formula, space group, method, remark, result
Ag5ZnGa6, C2/m, DFT-r2SCAN, -, energy above the hull (EAH) 75 meV atom⁻¹; energy of cohesion 2.68 eV per atom; DOS at the Fermi level 0.31 per eV per atom; bare linear specific-heat coefficient γb 8.8 mJ/(mol K²); volumetric mass density 8.39 g/cc
Zr0.5Ta0.1Si0.05N0.35 glass, -, DFT-r2SCAN, a learned potential made the glass, phonon entropy at 300 K 3.01 k_B per atom; zero-point energy 51.4 meV atom⁻¹